DFT results

We ran r2SCAN meta-GGA on WP (P-6m2) and found that its cell volume V (2 atoms) is 28.91 Å³.
We ran HSE03 on AlFeH6 (R-3) and found that its cell volume V (hexagonal axes) is 176.0 Å³, its number of formula units Z is 3 and its volume per atom is 7.335 Å³.
We ran PET-OMat-S (machine-learned potential) on Rh4V (I4/m) and found that its cell volume V (Z = 2) is 138.6 Å³ and its volume per atom is 13.86 Å³.
We ran r²SCAN0 on Na2Ti3O7 (P21/m) and found that its cell volume V is 284.4 Å³ and its number of atoms in the cell is 24.
When RuMn (Pm-3m) is calculated with r2SCAN meta-GGA, the cell volume V is 26.82 Å³, the number of formula units Z is 1 and the volume per atom is 13.41 Å³.
When AlGa2InSb4 (I-4) is calculated with PET-MAD-S 1.6 (machine-learned potential), the cell volume V is 487.9 Å³ and the number of formula units Z is 2.
When Sc2Ge2O7 (Fd-3m) is calculated with HSEsol, the cell volume V (Z = 8) is 864.2 Å³ and the volume per atom is 9.820 Å³.
We ran CHGNet 0.3.0 (machine-learned potential) on Fe2MoB4 (Immm) and found that its cell volume V is 116.5 Å³ and its number of atoms in the cell is 14.
We ran BEEF-vdW on silicon sesquitelluride (Si2Te3) (P-31m) and found that its cell volume V (Z = 2) is 297.2 Å³ and its volume per atom is 29.72 Å³.
We ran MACE-MPA-0 (machine-learned potential) on Al2MnSi (P63/mmc) and found that its cell volume V (8 atoms) is 107.2 Å³ and its volume per atom is 13.40 Å³.
When rutile HfO2 (P42/mnm) is calculated with rSCAN, the cell volume V (6 atoms) is 74.13 Å³.
When Ni4CoMn4Mg (R-3m) is calculated with r2SCAN meta-GGA, the cell volume V (hexagonal axes, 30 atoms) is 372.3 Å³.